Simulation summary

When FeRh4Pt intermetallic (#123) is calculated with r²SCAN, the sizes of spin moments (with spin-orbit coupling, Fe) is 3.19 μB. When the yttrium bismuth oxide YBiO4 (#88) is calculated with GW (G₀W₀@r²SCAN), the calculated least direct gap is 2.66 eV, the quasiparticle weight at valence top is 0.71, the quasiparticle weight at conduction bottom is 0.77, the calculated band gap with spin-orbit coupling is 2.62 eV and the calculated least direct gap with spin-orbit coupling is 2.69 eV. We ran r²SCAN on the lithium silver ruthenium oxide LiAg3Ru2O6 (#12) (absolute temperature 600 K) and found that its median speed (heat carriers along the worst direction) is 1.7 km/s and its median lifetime (heat carriers along the worst direction) is 5.6 ps. When CoTi2WN5 (C2/m) is calculated with r²SCAN, the density is 7.30 g/cm³, the cohesive energy is 6.03 eV/atom and the states at Fermi level is 0.14 per eV per atom.